At the r2SCAN level, the (111) face of PtPb₂O₆ in Pnnm shows a surface energy of 1.20 J/m².
According to HSE06, Be₄Ra₂As₃P in Amm2 has a highest zone-centre vibration of the computed cell of 539.2 cm⁻¹ and an energy of mixing from RaBe2P2 and RaBe2As2 in the I4/mmm structure of 2.019 meV/atom.